BaGaSi (P4/nmm) by GGA-PBEsol => unit cell volume (6 atoms) 158.9 Å³
FeF2 (C2/m) by r²SCAN+U => cell volume 229.0 Å³, number of formula units Z 6
Zn₂In₃ (P4/mbm) by r²SCAN => unit cell volume (Z = 2) 218.2 Å³, volume per atom 21.82 Å³
Ti₅TaC₃ (P3̄m1) by r²SCAN => cell volume V 482.4 Å³, number of formula units Z 4, volume per atom 13.40 Å³
BaNiF6 (R-3m) by r²SCAN+rVV10 => conventional cell volume (hexagonal axes) 316.6 Å³, number of atoms in the cell 24
ZnGa2SnN4 (Pc) by r²SCAN => conventional cell volume (Z = 2) 197.8 Å³
Ca₃Mn₂O₆ (I4/mmm) by r²SCAN+U => conventional cell volume 267.1 Å³, number of formula units Z 2, volume per atom 12.14 Å³
Rb2Si4O9 (P31m) by r²SCAN+rVV10 => unit cell volume 756.9 Å³, number of formula units Z 3
ordered In₀.₅Al₀.₅Bi (I4̄2d) by r²SCAN+rVV10 => cell volume V 555.4 Å³, number of atoms in the cell 16
NiZrO₃ (R3̄) by HSE => cell volume V (hexagonal axes) 341.5 Å³, number of atoms in the cell 30, volume per atom 11.38 Å³
ordered PbS₀.₂Te₀.₈ (I4/mmm) by PET-MAD-S 1.6 (machine-learned potential) => conventional cell volume (20 atoms) 670.1 Å³
BaMo2O7 (P21/c) by r²SCAN => volume of the conventional unit cell 590.4 Å³, number of atoms in the cell 40